We ran rVV10 on Ti2ZnCl4 [C2/m] (pressure: 2 GPa) (remark: doubtful: the k-mesh, or the interpolation on it, may be too coarse) and found that its lowest zone-center optical phonon frequency (negative if imaginary) is 32.46 1/cm.
When D022 TaAl3 [I4/mmm] (biaxially strained by -1% in the (001) plane) is calculated with HSE06, the lowest zone-center optical phonon frequency (negative if imaginary) is 166.7 1/cm.
When B2PSb [P-4m2] is calculated with HSE06, the lowest zone-center optical phonon frequency (negative if imaginary) is 218.9 1/cm.
We ran PBEsol on Al2BAs3 [P3m1] (+1% uniaxial deformation along [0001]) and found that its lowest zone-center optical phonon frequency (negative if imaginary) is 63.16 1/cm, its average κ_L at 300 K is 30.26 W m-1 K-1, its phonon thermal conductivity perpendicular to the c-axis at 300 K is 32.42 W m-1 K-1, its κ_L,c(300 K) is 25.94 W m-1 K-1 and its directionally averaged lattice thermal conductivity at 300 K without isotope scattering is 30.43 W m-1 K-1.